Calculated properties

[DFT-HSE06] NaBa2LaS4 (P2/m): calculated energy band gap = 2.43 eV
[DFT-r2SCAN] orthorhombic Y6Zn2Ga (Immm): real part ε1 of the complex permittivity for 633 nm light = -6.2, absorptive part ε2 of the complex permittivity for 633 nm light = 17
[DFT-r2SCAN] monoclinic Na5TlS4 (P21/m): density-of-states mass of conduction electrons = 0.38 mₑ, conduction-band effective DOS at room temperature = 6e+18 cm^-3, energy separation to the next conduction band = 0.70 eV, hole eff. mass = 1.0 mₑ, mh* (DOS) = 1.4 mₑ, effective density of states at the valence band edge at room temperature = 4.4e+19 cm^-3
[DFT-r2SCAN] NH4CsF2 (Pnma): magnitude of the N quadrupole coupling constant = 0.296 MHz, max. NQR freq. (N) = 0.272 MHz
[DFT-r2SCAN] rhombohedral YZr3Al8 (R3m): on-site magnetic moment m_Y = 0.06 μB
[DFT-r2SCAN] tetragonal BaYSn2 (P4/mmm): average Bader volume of Ba = 30.1 Å3, average Bader volume of Y = 18.1 Å3, average Bader volume of Sn = 40.1 Å3
[PBE0] hafnium zirconate (Pc), Sc_Hf-Mg_Hf, an ordered alloy: (-/3-) level relative to the valence band maximum = 2.05 eV
[r2SCAN+rVV10] tetragonal PuSn2Sb (P4/mmm): bare Drude plasma energy = 4.83 eV, lowest plasmon frequency = 14.53 eV, negative of the ratio of the real to the imaginary part of the permittivity at 633 nm = 0.59, solar-weighted absorptance of an optically thick sample = 31 %, luminous transmittance of a 10 nm thick film = 17 %, avg. Im ε_inter for λ from 800 to 2500 nm = 58